DFT results

1. (210)-oriented BaCuGa surface (space group Pnma): r2SCAN E_surf 0.61 J/m²
2. FeNi3 (space group Pnma): r2SCAN Fe–Ni nearest-neighbor distance 2.42 angstrom, minimum Ni–Ni interatomic distance 2.46 angstrom